DFT results

B$_{2}$PAs [P$\bar{4}$m2], -1.2% uniaxial strain along [100] by r²SCAN -> lattice constant c 4.674 Å, density 4.230 g/cm³, mean distance to the nearest neighbour 1.991 Å, shortest distance from B to its first shell of neighbours 1.970 Å, longest distance from B to its first shell of neighbours 2.051 Å, mean transverse strain 0.138 %
LiAlI$_{4}$ [I$\bar{4}$], -1.5% biaxial strain in the (100) plane by HSE06 -> lattice constant c 11.22 Å, density 3.496 g/cm³, mean distance to the nearest neighbour 2.589 Å, shortest distance from I to its first shell of neighbours 2.549 Å, longest distance from I to its first shell of neighbours 2.791 Å, strain normal to the (100) plane 1.618 %
BaCaPH [P6$_{3}$mc] by r²SCAN (remark: doubtful) -> lattice constant c 10.82 Å
wurtzite ZnO [P6$_{3}$mc], +2.4% biaxial strain in the (10-10) plane by HSE06 -> lattice constant c 5.362 Å, density 5.491 g/cm³, mean distance to the nearest neighbour 1.994 Å, shortest distance from O to its first shell of neighbours 1.994 Å, longest distance from O to its first shell of neighbours 2.010 Å, strain normal to the (10-10) plane -2.496 % [expt.: unstrained ZnO (P63mc): a = 3.25, c = 5.204 Å (bulk); unstrained ZnO (zincite, P63mc): density 5.67 g/cm³]
α-V2O5 [Pmmn], Mn substituting for V, 25% Mn by r²SCAN (remark: doubtful) -> lattice constant c 4.448 Å
Cd$_{5}$ZnS$_{3}$Se$_{3}$ [P3m1], -0.75% biaxial strain in the (10-10) plane by r²SCAN -> lattice constant c 20.54 Å, density 5.119 g/cm³, mean distance to the nearest neighbour 2.530 Å, shortest distance from Zn to its first shell of neighbours 2.444 Å, longest distance from Zn to its first shell of neighbours 2.503 Å, strain normal to the (10-10) plane 0.851 %
ZrIr$_{2}$Co [P4/mmm], -1.2% biaxial strain in the (100) plane by r²SCAN -> lattice constant c 3.801 Å, density 15.39 g/cm³, mean distance to the nearest neighbour 2.705 Å, shortest distance from Zr to its first shell of neighbours 2.705 Å, longest distance from Zr to its first shell of neighbours 2.754 Å, strain normal to the (100) plane 1.113 %
SrLaCu$_{2}$Ge$_{12}$ [I4/mmm], -0.5% biaxial strain in the (100) plane by r²SCAN -> lattice constant c 13.25 Å, density 6.203 g/cm³, mean distance to the nearest neighbour 2.591 Å, shortest distance from Cu to its first shell of neighbours 2.620 Å, longest distance from Cu to its first shell of neighbours 2.914 Å, strain normal to the (100) plane 0.713 %
RhPd5 [P4/mmm], -2% biaxial strain in the (100) plane by r²SCAN -> lattice constant c 11.41 Å, density 12.12 g/cm³, mean distance to the nearest neighbour 2.691 Å, shortest distance from Pd to its first shell of neighbours 2.683 Å, longest distance from Pd to its first shell of neighbours 2.824 Å, strain normal to the (100) plane 2.521 %
WS$_{2}$ [R$\bar{3}$m] by r2SCAN+D3(BJ) (remark: doubtful) -> lattice constant c 18.14 Å